Computed values

Mo₂HfO₈ (P4/nnc), (101) facet by r2SCAN meta-GGA => γ_surf 0.2 J/m2
TlIO4 (I41/a) by r2SCAN meta-GGA => electron DOS mass mde 2.1 m0, effective density of states in the conduction band at room temperature 7.5e+19 per cm³, splitting between the lowest and second-lowest conduction bands 0.52 eV, effective mass of a hole (m*h) 3.8 m0, hole density-of-states effective mass 8.5 m0, valence-band effective DOS at room temperature 6.2e+20 per cm³
SnTl₄S₃ (P2₁/c) by r2SCAN+rVV10 => ρ_calc 7.42 g/cm3, ΔE vs. competing phases 39 meV per atom, cohesive energy 3.17 eV atom⁻¹ [measured: SnTl4S3 (P4/ncc): density 7.85 g/cm³ (directly measured density)]
SrMg₂Sb₂(0001) on top of YI₃(0001) by r2SCAN+rVV10 => separation work 0.208 J/m2, shortest interatomic distance across the interface 3.30 angstrom, interfacial dipole 0.360 eV
Fe₀.₇₅V₂.₂₅Se₄ (C2/m), configurationally random alloy by r2SCAN meta-GGA => mixing enthalpy 14.1 meV per atom, Ω (regular solution model) 0.176 eV per shared site, ρ_calc 5.78 g/cm3, departure of the cell volume from Vegard's law (positive if larger) -1.9 %
Mg₂TeCl₂ (R-3m), Bi at the Te position, 1 in 7 by HSE06+D3(BJ) => computed HOMO-LUMO gap 0.000 eV
BiGd₂I₂ (P-3m1) by r2SCAN+rVV10 => Gd–Bi nearest-neighbor distance 3.09 angstrom, Gd–I nearest-neighbor distance 3.18 angstrom
Sn₂In₃AgSe₈ (R3m) by r2SCAN+rVV10 => number of electrons in occupied 4d states per Ag atom 9.8, silver 4d band centre (filled states only, Fermi level at zero) -4.10 eV, number of electrons in occupied 5s states per In atom 1.0, indium 5s band centre (filled states only, Fermi level at zero) -6.70 eV, number of electrons in occupied 5p states per In atom 1.6, number of electrons in occupied 5s states per Sn atom 1.6
CrAl₂InS₆ (C2/c) by r2SCAN shifted to the HSE06 gap => refractive index nearly perpendicular to (100) at a wavelength of 589 nm 2.68, 589 nm refractive index for polarization 4° off the c-axis 2.73, refractive index along the b axis at 589 nm 2.74
TaRu(110)/Pd₃P₂S₈(0001) contact by r2SCAN+rVV10 with HSE06 band edges (remark: this method failed a lab check: a barrier's change between two metals on one substrate) => electron injection barrier 1.06 eV, hole injection barrier 1.46 eV
orthorhombic PbCsBr₃ (Pnma), +1.6% uniaxial strain along [010] by WC => computed lowest direct band-gap energy E_dir 2.898 eV
GaIn₃Zn₂Mg₁₂ (P-6), +3% biaxial strain in the (10-10) plane by HSE06 hybrid DFT => average volume per atom 22 Å³/atom
AuZrHf (P4/mmm) by r2SCAN meta-GGA => electric field gradient asymmetry η at the hafnium nucleus 0.00, zirconium electric field gradient (Vzz) 0.09 ×10²¹ V/m², electric field gradient asymmetry η at the zirconium nucleus 0.00
SiSn (Cm), at 3 GPa by GFN1-xTB (tight binding) => average volume per atom 25 Å³/atom
CrAgOF₄ (P-1) by r2SCAN+U => magnetization 0.13 T, electron spin polarisation at εF 100 %
ZrMnCoGe (F-43m), -3% biaxial strain in the (001) plane by r2SCAN meta-GGA => lowest zone-center optical phonon frequency (negative if imaginary) 189.1 cm-1